Computed values

cubic Zn₂Ge (zinc germanide) (#225) was studied in r2SCAN, where its E above hull equals 77 meV per atom, its cohesive energy equals 2.20 eV per atom, its total density of states (TDOS) at E_F equals 0.17 per eV per atom, its band value of the electronic specific heat coefficient equals 1.23 mJ/(mol K²) and its calculated density equals 6.37 g/cm^3.

Within r2SCAN, Sr2AuZnN (P21/m) is found to have an E above hull of 65 meV per atom, a cohesive energy of 3.30 eV per atom, a total density of states (TDOS) at E_F of 0.36 per eV per atom, a band value of the electronic specific heat coefficient of 4.20 mJ/(mol K²), a calculated density of 6.42 g/cm^3 and an E_form (SOC) of -0.650 eV per atom.

monoclinic Mn₃Cl₇F (#8) was studied in r²SCAN+U+rVV10, where its E above hull equals 46 meV per atom, its total density of states (TDOS) at E_F equals 0.06 per eV per atom, its band value of the electronic specific heat coefficient equals 1.6 mJ/(mol K²) and its calculated density equals 3.00 g/cm^3.

orthorhombic Mg₅Au₂In₄ intermetallic (#55) was studied in r2SCAN, where its E above hull equals 3 meV per atom, its cohesive energy equals 2.59 eV per atom, its total density of states (TDOS) at E_F equals 0.33 per eV per atom, its band value of the electronic specific heat coefficient equals 8.5 mJ/(mol K²), its calculated density equals 6.97 g/cm^3 and its E_form (SOC) equals -0.327 eV per atom.

Within r2SCAN, Fe3B2 (P4/mbm) is found to have an E above hull of 0.0 meV per atom, a cohesive energy of 5.53 eV per atom, a total density of states (TDOS) at E_F of 0.43 per eV per atom, a band value of the electronic specific heat coefficient of 5.10 mJ/(mol K²) and a calculated density of 7.11 g/cm^3.

Within r2SCAN, tetragonal AgInGa₅ intermetallic (#123) is found to have an E above hull of 131 meV per atom, a cohesive energy of 2.67 eV per atom, a total density of states (TDOS) at E_F of 0.36 per eV per atom, a band value of the electronic specific heat coefficient of 6.02 mJ/(mol K²) and a calculated density of 6.88 g/cm^3.

cubic ErBe₁₃ intermetallic (#226) was studied in r2SCAN, where its E above hull equals 0.0 meV per atom, its total density of states (TDOS) at E_F equals 0.17 per eV per atom, its band value of the electronic specific heat coefficient equals 5.7 mJ/(mol K²) and its calculated density equals 3.62 g/cm^3. Experimentally, it has a density of 3.543 g/cm³ (X-ray density).

orthorhombic Ti₃Si (titanium silicide) (#59) was studied in r2SCAN, where its E above hull equals 56 meV per atom, its cohesive energy equals 5.16 eV per atom, its total density of states (TDOS) at E_F equals 0.61 per eV per atom, its band value of the electronic specific heat coefficient equals 5.72 mJ/(mol K²) and its calculated density equals 4.62 g/cm^3.

tetragonal HfPdCuSi₂ (hafnium palladium copper silicide) (#119) was studied in r2SCAN, where its E above hull equals 10 meV per atom, its cohesive energy equals 5.34 eV per atom, its total density of states (TDOS) at E_F equals 0.26 per eV per atom, its band value of the electronic specific heat coefficient equals 3.05 mJ/(mol K²), its calculated density equals 9.08 g/cm^3 and its E_form (SOC) equals -0.594 eV per atom.

orthorhombic V₂Cr₄Si₅ (vanadium chromium silicide) (#72) was studied in r2SCAN, where its E above hull equals 3 meV per atom, its cohesive energy equals 4.59 eV per atom, its total density of states (TDOS) at E_F equals 0.56 per eV per atom, its band value of the electronic specific heat coefficient equals 14.6 mJ/(mol K²) and its calculated density equals 5.58 g/cm^3.

Within r²SCAN+rVV10, monoclinic AgBi intermetallic (#11) is found to have an E above hull of 125 meV per atom, a cohesive energy of 2.73 eV per atom, a total density of states (TDOS) at E_F of 0.43 per eV per atom, a band value of the electronic specific heat coefficient of 2.04 mJ/(mol K²), a calculated density of 10.96 g/cm^3 and an E_form (SOC) of 0.143 eV per atom.

orthorhombic CsFeUSe₃ (cesium iron uranium selenide) (#63) was studied in r²SCAN+rVV10, where its E above hull equals 0.0 meV per atom, its cohesive energy equals 4.58 eV per atom, its total density of states (TDOS) at E_F equals 0.35 per eV per atom, its band value of the electronic specific heat coefficient equals 4.92 mJ/(mol K²), its calculated density equals 6.28 g/cm^3 and its E_form (SOC) equals -1.277 eV per atom.

Within r2SCAN, tetragonal Rb₈Au₅Cl (rubidium gold chloride) (#82) is found to have an E above hull of 41 meV per atom, a cohesive energy of 2.26 eV per atom, a total density of states (TDOS) at E_F of 0.70 per eV per atom, a band value of the electronic specific heat coefficient of 23.1 mJ/(mol K²), a calculated density of 5.21 g/cm^3 and an E_form (SOC) of -0.481 eV per atom.

Within r2SCAN, tetragonal CoPd₈ intermetallic (#139) is found to have an E above hull of 0.0 meV per atom, a cohesive energy of 4.19 eV per atom, a total density of states (TDOS) at E_F of 0.97 per eV per atom, a band value of the electronic specific heat coefficient of 20.52 mJ/(mol K²) and a calculated density of 11.48 g/cm^3.

Within r2SCAN, tetragonal Sc₅ZrAu₄ intermetallic (#123) is found to have an E above hull of 60 meV per atom, a cohesive energy of 4.63 eV per atom, a total density of states (TDOS) at E_F of 0.75 per eV per atom, a band value of the electronic specific heat coefficient of 17.6 mJ/(mol K²), a calculated density of 9.05 g/cm^3 and an E_form (SOC) of -0.705 eV per atom.

orthorhombic ZrRhB₄ (zirconium rhodium boride) (#55) was studied in r2SCAN, where its E above hull equals 60 meV per atom, its cohesive energy equals 6.60 eV per atom, its total density of states (TDOS) at E_F equals 0.30 per eV per atom, its band value of the electronic specific heat coefficient equals 4.20 mJ/(mol K²) and its calculated density equals 6.89 g/cm^3.

Within r²SCAN+rVV10, monoclinic La₃CoBi intermetallic (#6) is found to have an E above hull of 50 meV per atom, a cohesive energy of 4.58 eV per atom, a total density of states (TDOS) at E_F of 0.60 per eV per atom, a band value of the electronic specific heat coefficient of 7.10 mJ/(mol K²), a calculated density of 7.67 g/cm^3 and an E_form (SOC) of -0.526 eV per atom.

Cu3Te2 (P21/m) was studied in r2SCAN, where its E above hull equals 24 meV per atom, its cohesive energy equals 3.30 eV per atom, its total density of states (TDOS) at E_F equals 0.39 per eV per atom, its band value of the electronic specific heat coefficient equals 4.55 mJ/(mol K²), its calculated density equals 7.46 g/cm^3 and its E_form (SOC) equals -0.056 eV per atom.

tetragonal Ta₅Sn₂Si (tantalum tin silicide) (#140) was studied in r2SCAN, where its E above hull equals 50 meV per atom, its cohesive energy equals 6.59 eV per atom, its total density of states (TDOS) at E_F equals 0.43 per eV per atom, its band value of the electronic specific heat coefficient equals 8.08 mJ/(mol K²), its calculated density equals 13.62 g/cm^3 and its E_form (SOC) equals -0.236 eV per atom.

RhSi (P21/c) was studied in r2SCAN, where its E above hull equals 24 meV per atom, its cohesive energy equals 5.88 eV per atom, its total density of states (TDOS) at E_F equals 0.07 per eV per atom, its band value of the electronic specific heat coefficient equals 0.34 mJ/(mol K²) and its calculated density equals 8.25 g/cm^3. In the lab, RhSi (B20, P213) shows a density of 8.3 g/cm³.

monoclinic TiVMn₂As₄ (titanium vanadium manganese arsenide) (#10) was studied in r2SCAN, where its E above hull equals 25 meV per atom, its cohesive energy equals 4.05 eV per atom, its total density of states (TDOS) at E_F equals 0.47 per eV per atom, its band value of the electronic specific heat coefficient equals 8.88 mJ/(mol K²) and its calculated density equals 6.09 g/cm^3.

Within r2SCAN, cubic SrAcB₁₂ (strontium actinium boride) (#225) is found to have an E above hull of 0.0 meV per atom, a cohesive energy of 6.26 eV per atom, a total density of states (TDOS) at E_F of 0.07 per eV per atom, a band value of the electronic specific heat coefficient of 2.2 mJ/(mol K²), a calculated density of 5.00 g/cm^3 and an E_form (SOC) of -0.571 eV per atom.

Within r2SCAN, hexagonal Y₂Co₃Si (yttrium cobalt silicide) (#194) is found to have an E above hull of 88 meV per atom, a cohesive energy of 4.85 eV per atom, a total density of states (TDOS) at E_F of 0.51 per eV per atom, a band value of the electronic specific heat coefficient of 7.26 mJ/(mol K²) and a calculated density of 6.63 g/cm^3.

Within r2SCAN, orthorhombic ZrVFe intermetallic (#38) is found to have an E above hull of 10 meV per atom, a cohesive energy of 5.11 eV per atom, a total density of states (TDOS) at E_F of 0.64 per eV per atom, a band value of the electronic specific heat coefficient of 4.53 mJ/(mol K²) and a calculated density of 6.95 g/cm^3.

orthorhombic Tb₃Os intermetallic (#62) was studied in r2SCAN (remark: 4f levels left out), where its E above hull equals 0.0 meV per atom, its total density of states (TDOS) at E_F equals 0.64 per eV per atom, its band value of the electronic specific heat coefficient equals 6.00 mJ/(mol K²), its calculated density equals 10.38 g/cm^3 and its E_form (SOC) equals -0.291 eV per atom.

orthorhombic HfRhAu₂ intermetallic (#63) was studied in r2SCAN, where its E above hull equals 27 meV per atom, its cohesive energy equals 5.27 eV per atom, its total density of states (TDOS) at E_F equals 0.42 per eV per atom, its band value of the electronic specific heat coefficient equals 3.92 mJ/(mol K²), its calculated density equals 16.64 g/cm^3 and its E_form (SOC) equals -0.634 eV per atom.

tetragonal CaAu₂SnGe (calcium gold tin germanide) (#129) was studied in r2SCAN, where its E above hull equals 39 meV per atom, its cohesive energy equals 3.70 eV per atom, its total density of states (TDOS) at E_F equals 0.35 per eV per atom, its band value of the electronic specific heat coefficient equals 4.15 mJ/(mol K²), its calculated density equals 9.35 g/cm^3 and its E_form (SOC) equals -0.501 eV per atom.

Within r²SCAN+rVV10, BiSn2Te4 (Fdd2) is found to have an E above hull of 76 meV per atom, a cohesive energy of 2.97 eV per atom, a total density of states (TDOS) at E_F of 0.32 per eV per atom, a band value of the electronic specific heat coefficient of 5.25 mJ/(mol K²), a calculated density of 6.60 g/cm^3 and an E_form (SOC) of -0.159 eV per atom.

Hf6Ni7Ga16 (Fm-3m) was studied in r2SCAN, where its E above hull equals 42 meV per atom, its cohesive energy equals 4.49 eV per atom, its total density of states (TDOS) at E_F equals 0.30 per eV per atom, its band value of the electronic specific heat coefficient equals 20.6 mJ/(mol K²), its calculated density equals 10.12 g/cm^3 and its E_form (SOC) equals -0.486 eV per atom.

Within r2SCAN, CaEu2IrO6 (P21/c) is found to have an E above hull of 14 meV per atom, a cohesive energy of 5.58 eV per atom, a total density of states (TDOS) at E_F of 0.70 per eV per atom, a band value of the electronic specific heat coefficient of 16.4 mJ/(mol K²), a calculated density of 7.96 g/cm^3 and an E_form (SOC) of -2.540 eV per atom.

trigonal Zr₈O₂N (#164) was studied in r2SCAN, where its E above hull equals 94 meV per atom, its cohesive energy equals 6.48 eV per atom, its total density of states (TDOS) at E_F equals 0.80 per eV per atom, its band value of the electronic specific heat coefficient equals 20.8 mJ/(mol K²) and its calculated density equals 6.31 g/cm^3.

LaZnSn (P-6m2) was studied in r2SCAN, where its E above hull equals 28 meV per atom, its cohesive energy equals 3.63 eV per atom, its total density of states (TDOS) at E_F equals 0.62 per eV per atom, its band value of the electronic specific heat coefficient equals 4.38 mJ/(mol K²), its calculated density equals 6.78 g/cm^3 and its E_form (SOC) equals -0.744 eV per atom.